Computed values

According to r2SCAN, AgBaF$_5$ in P$\bar{1}$ has a first-step weight loss due to F$_2$ release of 5.6 %.
At the MACE-MPA-0+D3(BJ) (machine-learned potential) level, a Bi substitutional on S (3-fold site) in antimony sulfide in C2/m (1/18 substitution) shows a ΔE$_{sub}$ of 0.88 eV.